First-principles data

compound  symmetry  case  functional  Seebeck coefficient S at T = 900 K and doping concentration 1e+18 cm⁻³ [μV/K]  Seebeck coefficient S at T = 900 K and doping concentration 1e+19 cm⁻³ [μV/K]  Seebeck coefficient S at T = 900 K and doping concentration 1e+20 cm⁻³ [μV/K]  Seebeck coefficient S at T = 900 K and doping concentration 1e+21 cm⁻³ [μV/K]
monoclinic Ga1 Nb1 O4  No. 12  holes in the valence band  r2SCAN with spin–orbit coupling  849  651  452  255